First-principles data

* Fe6PtPd (No. 8): MACE-MPA-0 (machine-learned potential) transverse wave speed cT in a polycrystalline solid 2.018 km/s, Debye temperature ΘD from the average sound velocity 287.9 K
* FeIr4Mg3 (No. 123): DFT-PBEsol transverse wave speed cT in a polycrystalline solid 2.620 km/s, Debye temperature ΘD from the average sound velocity 360.1 K
* ScCr2B6 (No. 191): DFT-HSE06 transverse wave speed cT in a polycrystalline solid 6.902 km/s, Debye temperature ΘD from the average sound velocity 1102 K
* LaMnRuP2 (No. 5): SevenNet-l3i5 (machine-learned potential) transverse wave speed cT in a polycrystalline solid 2.220 km/s, Debye temperature ΘD from the average sound velocity 287.1 K
* InAl4BiSb4 (No. 8): DFT-PBEsol transverse wave speed cT in a polycrystalline solid 2.288 km/s, Debye temperature ΘD from the average sound velocity 242.3 K
* Mg8Si3GeO16 (No. 6): rigid-ion Morse (force field) transverse wave speed cT in a polycrystalline solid 4.152 km/s, Debye temperature ΘD from the average sound velocity 625.2 K
* Ag2Al2STe3 (P1), P1 order with 42% unlike pairs: SevenNet-0 (machine-learned potential) transverse wave speed cT in a polycrystalline solid 1.576 km/s, Debye temperature ΘD from the average sound velocity 172.3 K
* LiAg3TiSe2S2 (No. 35): PBEsol+U transverse wave speed cT in a polycrystalline solid 1.637 km/s, Debye temperature ΘD from the average sound velocity 191.0 K
* Cu2ZnSiSSe3 (Cm): DFT-PBEsol transverse wave speed cT in a polycrystalline solid 2.495 km/s, Debye temperature ΘD from the average sound velocity 307.1 K
* FeGeN2 (No. 194): DFT-r2SCAN transverse wave speed cT in a polycrystalline solid 4.173 km/s, Debye temperature ΘD from the average sound velocity 634.2 K
* Ba2SrLa4O9 (No. 146): DFT-PBEsol transverse wave speed cT in a polycrystalline solid 2.304 km/s, Debye temperature ΘD from the average sound velocity 290.1 K
* Hg3Zn3Se3STe2 (No. 8): DFT-PBEsol transverse wave speed cT in a polycrystalline solid 1.653 km/s, Debye temperature ΘD from the average sound velocity 184.9 K